AsCl13PSb (Cmc2_1, #36), substitutional S impurity at the P site; the study of a defect in HSE06 (with r²SCAN+rVV10's lattice and size correction); HSE06 acceptor ionisation energy of the defect, measured from the top of the valence band 1.43 eV; deepest defect transition level measured from the nearer of the VBM and CBM (HSE06) 1.43 eV; dopant donor level below the CBM (HSE06) 1.86 eV